Simulation summary

SiSe2 (space group I-42d), native silicon interstitial (Si_i) / r²SCAN+rVV10 with HSE06 band edges / E_ZPL (electron capture, initial charge +2): 1.72 eV / Franck-Condon shift dFC for capture of an electron by a center of charge +2: 0.87 eV / emission peak energy for radiative electron capture in charge state +2: 0.85 eV / emission FWHM at 300 K for electron capture in charge state +2: 0.50 eV
MgCdSi2As4 (space group I-4), arsenic-site vacancy (V_As) / r²SCAN with HSE06 band edges / E_ZPL (electron capture, initial charge 0): 1.08 eV / Franck-Condon shift dFC for capture of an electron by a center of charge 0: 0.28 eV / mean energy of the phonons coupled to electron capture by a center of charge 0: 29 meV / lower bound on the Huang–Rhys factor S for electron capture in charge state 0: 9.5 / classical electron capture barrier ΔEb (initial charge 0): 0.59 eV / emission peak energy for radiative electron capture in charge state 0: 0.81 eV
AgCd2AlS4 (space group I-42m), iron-for-aluminum substitution (Fe_Al) / r²SCAN with HSE06 band edges / 0–0 transition energy for hole capture starting from charge state -1: 1.97 eV / lattice relaxation energy for hole capture by the -1 charge state: 0.23 eV / ⟨ħω⟩ (h⁺ capture, initial q = -1): 38 meV / lower bound to the Huang-Rhys S factor for hole capture at a centre in charge state -1: 6.1 / crossing-point barrier for nonradiative multiphonon hole capture by the center in charge state -1: 3.25 eV / free-to-bound emission peak (radiative hole capture, initial q = -1): 1.74 eV
B-Ta2O5 (space group C2/c), interstitial Pd / HSE06 (remark: further charges may be stable) / 0–0 transition energy for hole capture starting from charge state +1: 2.62 eV / lattice relaxation energy for hole capture by the +1 charge state: 1.41 eV / ⟨ħω⟩ (h⁺ capture, initial q = +1): 56 meV / lower bound to the Huang-Rhys S factor for hole capture at a centre in charge state +1: 25.2 / crossing-point barrier for nonradiative multiphonon hole capture by the center in charge state +1: 0.26 eV / free-to-bound emission peak (radiative hole capture, initial q = +1): 1.21 eV
KNa2BO3 (space group Pmmn), nitrogen-for-oxygen substitution (N_O), crystallographic site 4f, (x, y, z) = (0.54, 0.25, 0.66) / r²SCAN with HSE06 band edges / 0–0 transition energy for hole capture starting from charge state -1: 3.16 eV / lattice relaxation energy for hole capture by the -1 charge state: 1.04 eV / ⟨ħω⟩ (h⁺ capture, initial q = -1): 89 meV / lower bound to the Huang-Rhys S factor for hole capture at a centre in charge state -1: 11.7 / crossing-point barrier for nonradiative multiphonon hole capture by the center in charge state -1: 1.08 eV / free-to-bound emission peak (radiative hole capture, initial q = -1): 2.12 eV
rhombohedral DyOF, fluorine-site vacancy (V_F) / r²SCAN with HSE06 band edges (remark: further charges may be stable) / 0–0 transition energy for hole capture starting from charge state 0: 5.10 eV
t-Se, copper at an interstitial site (Cu_i) / r²SCAN+rVV10 with HSE06 band edges / 0–0 transition energy for hole capture starting from charge state 0: 0.81 eV / lattice relaxation energy for hole capture by the 0 charge state: 0.53 eV / ⟨ħω⟩ (h⁺ capture, initial q = 0): 6 meV / lower bound to the Huang-Rhys S factor for hole capture at a centre in charge state 0: 81.5 / crossing-point barrier for nonradiative multiphonon hole capture by the center in charge state 0: 0.04 eV
SiO2 (space group I-42d), carbon-for-oxygen substitution (C_O) / r²SCAN with HSE06 band edges / 0–0 transition energy for hole capture starting from charge state -1: 5.41 eV / lattice relaxation energy for hole capture by the -1 charge state: 1.36 eV / ⟨ħω⟩ (h⁺ capture, initial q = -1): 83 meV / lower bound to the Huang-Rhys S factor for hole capture at a centre in charge state -1: 16.4 / crossing-point barrier for nonradiative multiphonon hole capture by the center in charge state -1: 3.00 eV / free-to-bound emission peak (radiative hole capture, initial q = -1): 4.05 eV
GaN, manganese-for-gallium substitution (Mn_Ga) / HSE06 / 0–0 transition energy for hole capture starting from charge state -1: 1.61 eV / lattice relaxation energy for hole capture by the -1 charge state: 0.57 eV / ⟨ħω⟩ (h⁺ capture, initial q = -1): 67 meV / lower bound to the Huang-Rhys S factor for hole capture at a centre in charge state -1: 8.5 / crossing-point barrier for nonradiative multiphonon hole capture by the center in charge state -1: 0.48 eV / free-to-bound emission peak (radiative hole capture, initial q = -1): 1.04 eV
CaTe2 (space group Pa-3), fluorine-for-tellurium substitution (F_Te) / r²SCAN+rVV10 with HSE06 band edges / E_ZPL (electron capture, initial charge +1): 1.64 eV / Franck-Condon shift dFC for capture of an electron by a center of charge +1: 1.23 eV / mean energy of the phonons coupled to electron capture by a center of charge +1: 9 meV / lower bound on the Huang–Rhys factor S for electron capture in charge state +1: 131.6 / classical electron capture barrier ΔEb (initial charge +1): 0.03 eV
InAsS3 (space group Cmc21), S on As's site / r²SCAN+rVV10 with HSE06 band edges / E_ZPL (electron capture, initial charge 0): 1.00 eV / Franck-Condon shift dFC for capture of an electron by a center of charge 0: 0.35 eV / mean energy of the phonons coupled to electron capture by a center of charge 0: 27 meV / lower bound on the Huang–Rhys factor S for electron capture in charge state 0: 12.6 / classical electron capture barrier ΔEb (initial charge 0): 0.31 eV / emission peak energy for radiative electron capture in charge state 0: 0.65 eV
Rb2Cu2TiS4 (space group P42/mcm), titanium-on-copper antisite defect (Ti_Cu) / r²SCAN with HSE06 band edges / 0–0 transition energy for hole capture starting from charge state 0: 1.61 eV / lattice relaxation energy for hole capture by the 0 charge state: 0.26 eV / ⟨ħω⟩ (h⁺ capture, initial q = 0): 33 meV / lower bound to the Huang-Rhys S factor for hole capture at a centre in charge state 0: 7.7 / crossing-point barrier for nonradiative multiphonon hole capture by the center in charge state 0: 1.78 eV / free-to-bound emission peak (radiative hole capture, initial q = 0): 1.35 eV
chalcopyrite CdGeP2, germanium-on-cadmium antisite defect (Ge_Cd) / r²SCAN with HSE06 band edges / E_ZPL (electron capture, initial charge +2): 0.93 eV / Franck-Condon shift dFC for capture of an electron by a center of charge +2: 0.23 eV / mean energy of the phonons coupled to electron capture by a center of charge +2: 27 meV / lower bound on the Huang–Rhys factor S for electron capture in charge state +2: 8.5 / classical electron capture barrier ΔEb (initial charge +2): 0.53 eV / emission peak energy for radiative electron capture in charge state +2: 0.70 eV
AgAl₃As₂Te₂ (space group #115), Ag-site Tb / r²SCAN+rVV10 with HSE06 band edges (remark: further charges may be stable) / 0–0 transition energy for hole capture starting from charge state +1: 0.93 eV / lattice relaxation energy for hole capture by the +1 charge state: 0.10 eV / free-to-bound emission peak (radiative hole capture, initial q = +1): 0.83 eV / FWHM at 300 K of the luminescence from hole capture by a centre of charge +1: 0.17 eV
chalcopyrite CuGaS2 (space group I-42d), interstitial Ga / r²SCAN with HSE06 band edges / 0–0 transition energy for hole capture starting from charge state -1: 1.37 eV / lattice relaxation energy for hole capture by the -1 charge state: 0.39 eV / ⟨ħω⟩ (h⁺ capture, initial q = -1): 17 meV / lower bound to the Huang-Rhys S factor for hole capture at a centre in charge state -1: 22.7 / crossing-point barrier for nonradiative multiphonon hole capture by the center in charge state -1: 0.62 eV / free-to-bound emission peak (radiative hole capture, initial q = -1): 0.98 eV
BaS2 (space group C2/c), chlorine-for-sulfur substitution (Cl_S) / r²SCAN+rVV10 with HSE06 band edges / 0–0 transition energy for hole capture starting from charge state 0: 1.43 eV / lattice relaxation energy for hole capture by the 0 charge state: 1.12 eV / ⟨ħω⟩ (h⁺ capture, initial q = 0): 11 meV / lower bound to the Huang-Rhys S factor for hole capture at a centre in charge state 0: 98.8 / crossing-point barrier for nonradiative multiphonon hole capture by the center in charge state 0: 0.02 eV